Q: What does r2SCAN give for HfNiP (P-6m2) (+2.4% biaxial strain in the (0001) plane)?
A: The ε_zz (z normal to the (0001) plane) is -2.264 %.

Task: estimate the r2SCAN result for In2Ga2As3Sb (P3m1) (+1% biaxial strain in the (0001) plane).
Answer: ε_zz (z normal to the (0001) plane) -0.426 %

Q: What does HSE06 give for BaLuO6I (P312) (+1% biaxial strain in the (0001) plane)?
A: The ε_zz (z normal to the (0001) plane) is -0.995 %.